First-principles data

hexagonal Ti₂Sn (space group P6₃/mmc) by MS1 => cell volume (6 atoms) 108.7 Å³
hexagonal LiRh₆P₄ (space group P6̄m2) by r2SCAN => volume of the unit cell 149.4 Å³, number of atoms in the cell 11, volume per atom 13.58 Å³
ErPtSb (space group F-43m) by PBE => unit-cell volume 284.6 Å³, number of formula units Z 4
beta-tin nitride by PET-MAD-S 1.6 (machine-learned potential) => conventional cell volume 234.5 Å³, number of atoms in the cell 14
monoclinic PaZr₅N₆ (space group C2/m) by r2SCAN => unit cell volume 302.9 Å³, number of formula units Z 2, volume per atom 12.62 Å³
triclinic Ho₂Te₅O₁₃ (space group P1̄) by r2SCAN+rVV10 => volume of the unit cell (Z = 2) 596.0 Å³
rhombohedral Mg₃Al₂O₆ (space group R3m) by r2SCAN => volume of the unit cell (hexagonal axes, 33 atoms) 344.1 Å³
hexagonal DyCuGe (space group P6₃mc) by revTPSS => cell volume 108.9 Å³, number of formula units Z 2
monoclinic HfSnS₃Se (space group Pm) by LDA => volume of the unit cell 133.0 Å³, number of formula units Z 1
L21 Pd₂ZrAl by RPBE => volume of the conventional unit cell (16 atoms) 275.4 Å³
trigonal SnSiO₄ (space group P321) by PBEsol => conventional cell volume 236.1 Å³, number of formula units Z 2
rhombohedral Rh₂Cu₃ (space group R3̄m) by r2SCAN+rVV10 => unit-cell volume (hexagonal axes, 15 atoms) 186.4 Å³, volume per atom 12.43 Å³
SrScF5 (space group C2/c) by r2SCAN => cell volume V 478.0 Å³, number of atoms in the cell 28
tetragonal ZnAt₂ (space group I4̄2d) by LDA (remark: doubtful: it relaxed to a cell whose proportions differ from the given one's by over 8%) => cell volume 449.3 Å³, number of formula units Z 4
tetragonal LaGe₂Al₂ (space group I4/mmm) by PET-MAD-S 1.6 (machine-learned potential) => cell volume V 204.7 Å³, number of formula units Z 2, volume per atom 20.47 Å³
cubic BaSrHfZrO₆ (space group F4̄3m) by PET-OMAD-S (machine-learned potential) => unit cell volume (40 atoms) 568.0 Å³
ZnSiN2 (space group R3m) by PBE => unit cell volume (hexagonal axes) 129.0 Å³, number of formula units Z 3, volume per atom 10.75 Å³
SrPdPb2Bi (space group I4mm) by r2SCAN => cell volume (10 atoms) 297.9 Å³, volume per atom 29.79 Å³
cubic barium aluminum tantalate (space group Fm3̄m) by r2SCAN+rVV10 => volume of the conventional unit cell (40 atoms) 502.5 Å³
LaNi2C4 (space group I41/amd) by r2SCAN => cell volume V (Z = 4) 315.3 Å³
rhombohedral RbNa₂InBr₆ (space group R3) by r2SCAN+rVV10 => cell volume (hexagonal axes, Z = 3) 959.1 Å³
cubic yttrium monoxide (space group F4̄3m) by CHGNet 0.3.0 (machine-learned potential) => unit cell volume (8 atoms) 144.6 Å³
Al3InSb3As (space group R3m) by PBE => volume of the unit cell (hexagonal axes) 716.9 Å³, number of formula units Z 3
cubic Cs₂CaMgF₆ (space group Fm3̄m) by HSE06 => unit cell volume (Z = 4) 664.0 Å³, volume per atom 16.60 Å³
hexagonal Ru₃Rh (space group P6̄m2) by PBEsol => conventional cell volume 53.50 Å³, number of atoms in the cell 4
tetragonal In₂AlP₂As (space group I4̄m2) by PET-OMat-S (machine-learned potential) => unit cell volume (12 atoms) 303.8 Å³, volume per atom 25.31 Å³
tetragonal Ag₂LuGaSe₄ (space group I4̄) by r2SCAN => volume of the conventional unit cell 433.6 Å³, number of atoms in the cell 16
cubic Co₂LiGe (space group Fm3̄m) by optPBE-vdW => unit cell volume (Z = 4) 177.1 Å³
monoclinic CdHg₃TeSe₃ (space group Cm) by PBEsol => unit-cell volume (16 atoms) 480.3 Å³
Ba7SrRu16O48 (space group P-31m) by r2SCAN => unit cell volume 1065 Å³, number of atoms in the cell 72
seifertite (silica) by PBE => cell volume (Z = 4) 94.67 Å³
monoclinic Rb₃KCe₂Se₆ (space group C2/m) by r2SCAN+rVV10 => unit cell volume 790.8 Å³, number of formula units Z 2